HSE06 run on Ag8Cd3MnSn3SiTe12S4 (Pm) finished: computed band gap = 0.8 eV
r²SCAN+U shifted to the HSE06 gap run on magnesium manganese vanadium oxide MgMnV4O12 (P1, No. 1) finished: refractive index at 589 nm (at 24° from c) = 2.52, refractive index at 589 nm (at 26° from a) = 2.69, refractive index at 589 nm (at 38° from b) = 2.72
r²SCAN+SOC run on ZnTiN2 (Pna21), holes finished: Seebeck coefficient at 600 K (doping 1e+18 per cm³) = 779 μV/K, Seebeck coefficient at 600 K (doping 1e+19 per cm³) = 581 μV/K, Seebeck coefficient at 600 K (doping 1e+20 per cm³) = 383 μV/K, Seebeck coefficient at 600 K (doping 1e+21 per cm³) = 193 μV/K
optB86b-vdW run on V2MoFe intermetallic (Fm-3m, No. 225), Ru_{Fe}, 1 in 8 finished: density of states within about 0.4 eV of the Fermi level = 0.824 states/eV per atom
r2SCAN run on CrFe2Pd8 intermetallic (C2/m, No. 12) finished: magnetisation = 0.34 T, spin polarisation at Fermi level = -58 %
r2SCAN run on AcIO4 (P21/c, No. 14) finished: field gradient Vzz (Ac) = 28.1 ×10²¹ V/m², field gradient's asymmetry (Ac) = 0.99, field gradient Vzz (I) = -47.3 ×10²¹ V/m², field gradient's asymmetry (I) = 0.19, quadrupole coupling size (I) = 786 MHz, highest NQR line (I) = 234 MHz
r²SCAN+U run on strontium cobalt titanium oxide Sr2CoTiO6 (Fm-3m, No. 225) finished: mean Bader basin volume (Sr) = 14.8 Å³, mean Bader basin volume (Co) = 6.5 Å³, mean Bader basin volume (Ti) = 6.7 Å³, mean Bader basin volume (O) = 11.6 Å³
r2SCAN run on Ca2Pd3ZnGa4 intermetallic (P-4m2, No. 115) finished: resistivity times mean free path along worst axis = 21.0 ×10⁻¹⁶ Ω m²
r²SCAN+rVV10 and r²SCAN run on strontium selenide SrSe3 (P-421m, No. 113) finished: largest shear thickness coupling k2 = 1.4 %, largest clamped film e31f = 0.23 C/m², largest harvesting figure = 0.36 GPa
r²SCAN+rVV10 run on CuInGeSe4 (I-4, No. 82), at 300 K finished: frequency below which heat is carried (50%) = 33 cm-1, frequency below which heat is carried (90%) = 57 cm-1
PBEsol run on Hf4C3 (R-3m) finished: bulk modulus = 186 GPa
r²SCAN with HSE06 band edges run on Sr2BN2F (Pnma, No. 62), B_{N}, site 4c at 0.32 0.25 0.73, in the growth that favours it most finished: formation energy with Fermi level at valence band top (charge +2) = 1.76 eV, formation energy with Fermi level at valence band top (charge +1) = 2.34 eV, formation energy with Fermi level at valence band top (charge 0) = 2.98 eV, formation energy with Fermi level at valence band top (charge -1) = 5.21 eV, formation energy with Fermi level at valence band top (charge -2) = 8.34 eV
r2SCAN run on LaMg3Al8 intermetallic (P3m1, No. 156) finished: nearest neighbours (Al–Al) = 2.66 Å, nearest neighbours (Mg–Al) = 3.07 Å, nearest neighbours (Mg–Mg) = 3.14 Å, nearest neighbours (La–Al) = 3.21 Å
r²SCAN+rVV10 run on Ca3LaNi2 intermetallic (C2/m, No. 12) finished: states at the Fermi level per eV per atom of its element (Ca 3d) = 0.48, states at the Fermi level per eV per atom of its element (La 5d) = 1.23, states at the Fermi level per eV per atom of its element (La 4f) = 0.081, states at the Fermi level per eV per atom of its element (Ni 3d) = 0.44
r²SCAN with HSE06 band edges run on hafnium zirconium oxide HfZrO4 (Cmmm, No. 65), Si_{Zr}, in the growth that favours it most (remark: further charges may be stable) finished: formation energy with Fermi level at valence band top (charge +2) = 1.36 eV, formation energy with Fermi level at valence band top (charge +1) = 1.44 eV, formation energy with Fermi level at valence band top (charge 0) = 2.43 eV
HSE06 run on palladium silver nitride PdAg3N (Pm-3m, No. 221) finished: Poisson's ratio (Hill average) = 0.335, longitudinal speed of sound in a polycrystal = 4.200 km/s, transverse speed of sound in a polycrystal = 2.091 km/s, elastic Debye temperature = 280.8 K
r2SCAN run on BaSrAuGa intermetallic (Amm2, No. 38) finished: mean Bader charge (Ba) = 1.10 e, mean Bader charge (Sr) = 1.31 e, mean Bader charge (Au) = -1.55 e, mean Bader charge (Ga) = -0.85 e
r2SCAN run on NH4At (Imm2, No. 44) finished: lowest optical phonon at the zone centre (negative if imaginary) = -112.1 cm⁻¹, mean electronic relative permittivity = 3.085, long-wavelength refractive index (mean over directions) = 1.756
HSE06 run on lead zirconium titanium oxide Pb5ZrTi4O15 (Cmm2, No. 35), Zr_{Ti}, site 4e at 0 0.3 0.45 finished: transition level above valence band (+2/0) = 0.05 eV, transition level below conduction band (+2/0) = 3.16 eV
r2SCAN run on Sr4AgGa3 intermetallic (Pmm2, No. 25) (remark: metallic, and in good metals electrons carry most of the heat) finished: bulk over shear modulus = 2.28, longitudinal sound speed = 3.34 km/s, transverse sound speed = 1.76 km/s, mean sound speed = 1.97 km/s, Debye temperature = 186 K, minimum lattice thermal conductivity = 0.38 W/(m K)
DD-RSH-CAM run on strontium zirconium oxide Sr6ZrO8 (Fm-3m, No. 225), H_{i} finished: transition level above valence band (+1/-1) = 5.08 eV, transition level below conduction band (+1/-1) = 1.84 eV
HSE06 run on silver magnesium aluminum telluride AgMg2AlTe4 (I-42m, No. 121) finished: magnetic moment = 0.0 μB/atom
r2SCAN run on Ca2PdCu4Ga3 (P-4m2) finished: interband ε2 (0.5 eV) = 88, interband ε2 (0.75 eV) = 51, interband ε2 (1 eV) = 33, interband ε2 (1.25 eV) = 24, interband ε2 (1.5 eV) = 16, interband ε2 (2 eV) = 8.4
r2SCAN run on MgBe2N2 (P-3m1), (0001) surface, ending in Be over N finished: surface energy = 1.5 J/m2